Computed values

crystal & space group & functional & result \\
\hline
Y₄Rh₃Ga & Pmm2 & r²SCAN & field gradient Vzz (Ga) 7.19 ×10²¹ V/m²; field gradient's asymmetry (Ga) 0.56; quadrupole coupling size (Ga) 29.7 MHz; highest NQR line (Ga) 15.6 MHz \\
CsTl₂SbO₄ & Pmn2₁ & r2SCAN+rVV10 & field gradient Vzz (Sb) -7.99 ×10²¹ V/m²; field gradient's asymmetry (Sb) 0.67; quadrupole coupling size (Sb) 105 MHz; highest NQR line (Sb) 29.3 MHz \\
C₁₂H₁₃NO₅ & P2₁ & r2SCAN+rVV10 & field gradient Vzz (N) -9.47 ×10²¹ V/m²; field gradient's asymmetry (N) 0.34; quadrupole coupling size (N) 4.68 MHz; highest NQR line (N) 3.91 MHz \\
BaAu₂GeS₄ & I222 & r2SCAN+rVV10 & field gradient Vzz (Ba) -7.64 ×10²¹ V/m²; field gradient's asymmetry (Ba) 0.69; quadrupole coupling size (Ba) 43.6 MHz; highest NQR line (Ba) 23.5 MHz \\